Simulation summary

LiCu₂VS₄ [P222, no. 16] was studied in r2SCAN meta-GGA, where its unit cell volume equals 165.5 Å³, its number of atoms in the cell equals 8 and its volume per atom equals 20.69 Å³.
Cs2RbAgF6 [Fm-3m] was studied in r2SCAN meta-GGA, where its unit cell volume equals 827.7 Å³ and its number of formula units Z equals 4.